Simulation summary

- Pt5Zn (P4/mmm, #123): MS-B86bl cell volume (Z = 1) 87.92 Å³, volume per atom 14.65 Å³
- CdTe (Cm): WC cell volume 413.1 Å³, number of atoms in the cell 12
- Al2CS (R3m): r2SCAN cell volume (hexagonal axes, 12 atoms) 185.2 Å³, volume per atom 15.43 Å³
- Sc3Ru2Cu (P4/mmm, #123): SevenNet-0 (machine-learned potential) cell volume (6 atoms) 101.6 Å³
- BaCdOPo (P6_3mc, #186): r2SCAN cell volume (8 atoms) 237.4 Å³
- LiGaTiGeO6 (P1, #1): r2SCAN cell volume (Z = 1) 103.2 Å³, volume per atom 10.32 Å³
- cubic CsTlCl3 (Fm-3m): PBEsol cell volume (Z = 8) 1323 Å³
- YInW2N6 (Pmc2_1, #26): r2SCAN+rVV10 cell volume (Z = 2) 243.4 Å³, volume per atom 12.17 Å³
- Y23Al8RhO48 (P1, #1): r2SCAN cell volume 1038 Å³, number of formula units Z 1
- GaHfSe3 (P-3m1): r2SCANh cell volume (10 atoms) 261.7 Å³, volume per atom 26.17 Å³
- Ga (Cmce, #64): LDA cell volume (8 atoms) 148.3 Å³, volume per atom 18.54 Å³
- CoNi4Cu5 (P-6m2, #187): PET-OMat-S (machine-learned potential) cell volume (Z = 1) 112.3 Å³
- CaAgCuSi2 (F222, #22): r2SCAN cell volume 351.7 Å³, number of atoms in the cell 20
- CoAl3 (C2/m, #12): r2SCAN cell volume 456.0 Å³, number of atoms in the cell 32, volume per atom 14.25 Å³
- 1T-TiSe2: rev-vdW-DF2 cell volume (3 atoms) 64.21 Å³
- Y3PdNiCuSi3 (P-6): HSE06 cell volume (Z = 1) 158.9 Å³, volume per atom 17.66 Å³